First-principles data

La4Co3FeO12 (space group P-1, #2) was studied in r²SCAN+U, where its volume of the conventional unit cell equals 232.0 Å³ and its number of atoms in the cell equals 20.
Within DFT (PBEsol), beta-KBH4 is found to have a unit cell volume of 136.7 Å³, a number of atoms in the cell of 12 and a volume per atom of 11.39 Å³.
SnPb3STeSe2 (space group Pmm2, #25) was studied in optB88-vdW, where its cell volume V equals 253.4 Å³ and its number of formula units Z equals 1.
Within r2SCAN meta-GGA, ZnInGaSe4 (space group R3m, #160) is found to have a unit cell volume (hexagonal axes) of 529.0 Å³ and a number of atoms in the cell of 21.
Ba2NBr (space group R-3m, #166) was studied in r2SCAN meta-GGA, where its unit-cell volume (hexagonal axes, 12 atoms) equals 352.2 Å³.
HfTiC2 (space group Pmmn, #59) was studied in r2SCAN meta-GGA, where its unit cell volume equals 90.87 Å³, its number of atoms in the cell equals 8 and its volume per atom equals 11.36 Å³.
Lu2C (space group R-3m, #166) was studied in r2SCAN meta-GGA, where its cell volume (hexagonal axes) equals 185.0 Å³ and its number of formula units Z equals 3.
BeCu3Se2Te2 (space group C2, #5) was studied in DFT (PBEsol), where its cell volume V (Z = 2) equals 339.5 Å³ and its volume per atom equals 21.22 Å³.
W4N3 (space group I4/mmm, #139) was studied in r2SCAN meta-GGA, where its conventional cell volume equals 156.2 Å³ and its number of atoms in the cell equals 14.
Within r²SCAN+rVV10, BaPb3Bi4 (space group P4/mmm, #123) is found to have a conventional cell volume of 258.2 Å³ and a number of formula units Z of 1.
ZrCl4 (space group P2/c, #13) was studied in PBE+D3(BJ), where its unit cell volume (10 atoms) equals 275.6 Å³ and its volume per atom equals 27.56 Å³.
Within r²SCAN-L, Ag4Cu4Bi3Sb (space group P-43m, #215) is found to have a unit cell volume of 252.2 Å³ and a number of atoms in the cell of 12.
Within DFT (PBE), Ta3NiSi4 (space group Pm, #6) is found to have a cell volume (Z = 1) of 118.8 Å³ and a volume per atom of 14.85 Å³.
Sr7W4O19 (space group C2/m) was studied in r2SCAN meta-GGA, where its volume of the conventional unit cell equals 794.4 Å³, its number of atoms in the cell equals 60 and its volume per atom equals 13.24 Å³.
Hf3IrAu2Al3 (space group P-62m, #189) was studied in r2SCAN meta-GGA, where its unit cell volume (Z = 1) equals 159.8 Å³.
Hg2Be2S3Se (space group P3m1, #156) was studied in AM05, where its cell volume V (8 atoms) equals 162.6 Å³.